Calculated properties

- monoclinic C<sub>9</sub>H<sub>6</sub>Cu<sub>3</sub>O<sub>9</sub> (P2<sub>1</sub>/m): r2SCAN+rVV10 elastic tensor component C<sub>44</sub> 45.2 GPa, elastic tensor component C<sub>55</sub> 29.6 GPa, elastic tensor component C<sub>66</sub> 10.2 GPa, elastic tensor component C<sub>15</sub> 13.1 GPa, elastic tensor component C<sub>25</sub> 3.5 GPa, elastic tensor component C<sub>35</sub> 51.2 GPa
- hexagonal SrHSeBr (P6<sub>3</sub>mc): revTPSS ΔH<sub>f</sub> -1.31 eV atom⁻¹
- trigonal Ca<sub>2</sub>MnI<sub>6</sub> (P-31m): r2SCAN+rVV10 (remark: doubtful) electron effective mass 1.78 m_e
- monoclinic ordered NiSb<sub>1.5</sub>As<sub>0.5</sub> (Pm): r²SCAN ε<sub>2</sub> at 0.5 eV excluding the intraband (Drude) term 36, ε<sub>2</sub> at 0.75 eV excluding the intraband (Drude) term 26, ε<sub>2</sub> at 1 eV excluding the intraband (Drude) term 24, ε<sub>2</sub> at 1.25 eV excluding the intraband (Drude) term 24, ε<sub>2</sub> at 1.5 eV excluding the intraband (Drude) term 29, ε<sub>2</sub> at 2 eV excluding the intraband (Drude) term 35
- C8H6N6NiZn (C2/c): HSE electronic contribution to the dielectric constant 2.45, index of refraction 1.57, birefringence 0.127, normal-incidence reflectivity from ε<sub>∞</sub> 0.049, electronic polarisability 22.1 Å³ per formula unit
- CsSrHF2 (P4/mmm): r²SCAN ab-plane effective electron mass 0.50 m_e, m<sub>e</sub>* along c 4.4 m_e
- AlBN2 (Cm), at 1.5 GPa: r2SCAN+rVV10 unit-cell edge length a 5.613 Å, cell length b 2.706 Å, unit cell dimension c 4.805 Å, mass density 3.080 g cm⁻³, mean distance to the closest neighbouring atom 1.582 Å, d<sub>min</sub>(N–first shell) 1.494 Å
- GdPd2Ge2 (I4/mmm): r²SCAN maximum local spin magnetic moment μ<sub>spin</sub> within a sphere 7.13 μ_B
- LiK2BiCl6 (R3): CAM-B3LYP calculated lowest direct band-gap energy E<sub>dir</sub> 7.739 eV
- trigonal Se (P3121), Mo substituting for Se, 1.85% Mo: DFT-LDA total spin magnetic moment of the cell 2 μ_B, largest atomic spin magnetic moment 1.420 μ_B
- tetragonal AgGa<sub>5</sub>S<sub>8</sub> (P-42m): r²SCAN E above hull 6 meV atom⁻¹, E<sub>coh</sub> 3.66 eV atom⁻¹, mass density 3.88 g cm⁻³
- CaB2N2H10 (C2): r2SCAN and r2SCAN+rVV10 (remark: signs depend on the cell's orientation) 32 component of the linear electro-optic tensor r 0.07 pm/V, 52 component of the linear electro-optic tensor r -0.02 pm/V